Simulation summary

[r2SCAN+rVV10] Bi2Cu2ScO4Se2 [I4/mmm]: electric field gradient V_zz at O = -4.60 ×10²¹ V/m², O-site field-gradient asymmetry parameter = 0.99, O quadrupolar coupling constant C_Q (absolute value) = 2.85 MHz, highest O NQR frequency = 0.754 MHz, electric field gradient V_zz at Se = -3.49 ×10²¹ V/m², Se-site field-gradient asymmetry parameter = 0.00
[r2SCAN shifted to the HSE06 gap] queitite (Pb4Zn2Si3O11(SO4)): static index of refraction (electronic only) = 1.88, high-frequency relative permittivity = 3.52, n at 589 nm = 1.91, Δn(λ → ∞) = 0.007, optical anisotropy Δn (589 nm) = 0.006, Abbe value = 35 [experiment: refractive index = 1.899 (queitite, at 589 nm, least principal value)]
[r2SCAN with HSE06 band edges] Ba2Nb2O7 [Cmc21], C on O's site, site 4a at 0 0.4 0.28 (remark: further charges may be stable): zero-phonon transition energy for electron capture by the q = +4 defect = 2.30 eV, reorganisation energy λ for electron capture by a centre of charge +4 = 1.18 eV, mean phonon energy of the q → q − 1 electron-capture transition with q = +4 = 108 meV, classical electron capture barrier for charge state +4 = 0.26 eV, peak emission energy E_em for electron capture at charge +4 (if radiative) = 1.11 eV, full width at half maximum of the emission band at 300 K for electron capture at charge +4 = 0.85 eV
[r2SCAN+D3(BJ)] TaCoS2 [P2_1/c], external pressure of 6 GPa: near-Fermi-level density of states (DOS, window half-width ≈ 0.4 eV) = 0.462 states/eV per atom, spin polarization near E_F = -44.65 %, largest local magnetic moment (spin contribution) = 1.011 μB
[r2SCAN+rVV10] C4H10Cl4S2Te [P2_1]: average atomic basin volume of carbon from Bader analysis = 9.8 Å^3, average atomic basin volume of hydrogen from Bader analysis = 6.0 Å^3, average atomic basin volume of tellurium from Bader analysis = 18.5 Å^3, average atomic basin volume of sulfur from Bader analysis = 22.3 Å^3, average atomic basin volume of chlorine from Bader analysis = 33.1 Å^3
[HSE06] RaBiSbO6 [C2] (remark: doubtful: it includes the strain energy of another functional's geometry): mixing energy relative to RaBi2O6 and RaSb2O6 in the P-31m structure = 3.323 meV/atom
[r2SCAN] Ti6ZnBi [P-6m2]: magnetic moment per atom = 0.04 Bohr magnetons per atom
[r2SCAN with HSE06 band edges] strontium titanate [Imma], N substitutional on O, Wyckoff site 8g, x = 0.25, y = 0.51, z = 0.25 (remark: further charges may be stable; By its imaginary polar vibration the perfect crystal would distort at 0 K, and these numbers are for the undistorted form): full width at half maximum of the emission band at 300 K for electron capture at charge 0 = 0.66 eV
[HSE06] alpha-quartz silica [P3_221], Mg substitutional on Si neighboring a C substitutional on O (remark: C_O–Mg_Si(-4) may not be converged): μ_spin(q = -4) = 0 μB
[r2SCAN with HSE06 band edges] Bi2MgO6 [P42/mnm], interstitial O: ZPL for capture of a valence-band hole (initial charge state +1) = 0.81 eV, Franck–Condon relaxation energy on hole trapping by the +1 charge state = 0.84 eV
[AMSET (on r2SCAN's bands)] tin disulfide [R-3m]: electron drift mobility in the photodiode = 54.5 cm²/Vs, μ_h (photodiode) = 9.3 cm²/Vs
[rVV10] Ta2WZrSe8 [P3m1]: volume = 23.3 A^3/atom